Ta5As4 [I4/m] by r²SCAN → highest mode slope 2.7 cm-1/GPa, highest mode Gruneisen parameter 1.44, least Gruneisen parameter of modes from 50 cm-1 0.1, bulk modulus 137 GPa